Q: What does PET-OMat-S (machine-learned potential) give for Cu1 Mn1 Sc4 Se8 (R3m)?
A: The shear modulus (Hill average) is 15.01 GPa, the Young's modulus (Hill average) is 41.52 GPa, the elastic constant C11 is 88.96 GPa, the elastic constant C12 is 51.70 GPa, the elastic constant C13 is 41.92 GPa and the elastic constant C33 is 86.07 GPa.

Task: estimate the r²SCAN result for Ag1 Au1 F6 Pd1 (P42nm).
Answer: electron mass (in the ab plane) 1.1 m_e and electron mass (along c) 11 m_e